Calculated properties

Calculations on titanium on the hafnium site (Ti$_{\mathrm{Hf}}$) in monoclinic Hf$_{2}$TiS$_{6}$ (C2/m, No. 12) (in the growth environment that most promotes this defect) with r2SCAN+rVV10 with HSE06 band edges yield an energy of defect formation with the Fermi level at the gap centre of 0.14 eV.
Calculations on Mg3Ni9C2P (P-3m1) with r2SCAN yield a density of states at the Fermi level of 0.43 per eV per atom.
Calculations on trigonal Ru$_{2}$Al$_{7}$ (P$\bar{3}$1m, No. 162) with r2SCAN yield a phonon-limited resistivity along the c axis at 300 K of 17.00 micro-ohm cm and an electronic MFP λ$_{e}$ (T = 300 K) of 6.889 nm.
Calculations on Ti2Ta4Ga3C3 (C2/c) with r2SCAN yield a formation energy from the elements of -0.71 eV per atom.
With r2SCAN, we obtain for monoclinic Al$_{2}$Si$_{2}$O$_{7}$ (C2/c, No. 15) an energy above the convex hull of 8 meV per atom, a cohesive energy per atom of 6.46 eV per atom and a density of 3.19 g/cm³. In experiments on Al2Si2O7 (metakaolinite), the density is 2.6 g/cm³ (298 K).
With r2SCAN, we obtain for Y3NiGa2Al3 (P-62m) a resistivity–mean free path product along the worst axis of 35.1 ×10⁻¹⁶ Ω m².
Calculations on Na3U2TaN6 (C2/m) with HSE06 yield a calculated electronic band gap of 2.33 eV.
Calculations on monoclinic Ca$_{2}$MgAu$_{2}$In$_{3}$ (Cm, No. 8) with r2SCAN yield a bulk modulus B$_{0}$ of 61 GPa.
Calculations on GeH3BrClF (Pnma) with vdW-DF-cx yield a calculated minimum direct band gap of 2.398 eV.
With r2SCAN, we obtain for tetragonal Li$_{8}$N$_{2}$Se (I4$_{1}$md, No. 109) an average volume per atom of 11.1 A^3/atom.
Calculations on hexagonal Y$_{3}$PtAu$_{2}$In$_{3}$ (P$\bar{6}$2m, No. 189) with r2SCAN yield a real part of the dielectric function at 633 nm of 0.87 and an absorptive part ε$_{2}$ of the complex permittivity for 633 nm light of 21.
Calculations on trigonal ordered Cd$_{0.375}$Zn$_{0.625}$S$_{0.75}$Te$_{0.25}$ (P3m1, No. 156) (under biaxial strain of -0.8% in the (0001) plane) with SevenNet-0+D3(BJ) (machine-learned potential) yield a strain energy E$_{s}$ of 0.936 meV per atom and a mean in-plane stress (negative in compression) of -0.802 GPa.